DFT results

[PBEsol] Rb2ClBr (P4/mmm): cell volume = 127.2 Å³, number of formula units Z = 1, volume per atom = 31.81 Å³